Within r²SCAN+rVV10, Li2PbF6 (P-31m) is found to have an average discharge voltage to a 1.5 V cutoff vs. Li metal of 3.59 V, a specific capacity Q for Li at potentials ≥ 1.5 V of 320 mAh/g and a volume expansion on discharge to 1.5 V vs. Li metal of 25 %.
CuMnTeO6 (Pnn2) (metal: Li, role: cathode) was studied in r²SCAN+U, where its average discharge voltage to a 1.5 V cutoff vs. Li metal equals 2.27 V, its specific capacity Q for Li at potentials ≥ 1.5 V equals 862 mAh/g and its volume expansion on discharge to 1.5 V vs. Li metal equals 117 %.